Simulation summary

r2SCAN meta-GGA run on infinite-layer NiLaO2 (remark: doubtful) finished: volume of the unit cell (4 atoms) = 52.52 Å³
MACE-MPA-0 (machine-learned potential) run on BaIr2Ni [R3m] finished: volume of the unit cell (hexagonal axes, 12 atoms) = 273.9 Å³
r2SCAN meta-GGA run on NaSiBO4 [I-4] finished: volume of the unit cell = 149.9 Å³, number of atoms in the cell = 14
GGA-PBEsol run on Mn4Co3Al [Immm] finished: volume of the unit cell = 173.8 Å³, number of formula units Z = 2